Calculated properties

crystal & symmetry & method & conventional cell volume [Å³] & number of formula units Z \\
\hline
Ra$_2$AuPb & Fm$\bar{3}$m, No. 225 & DFT (r2SCAN) & 627.7 & 4 \\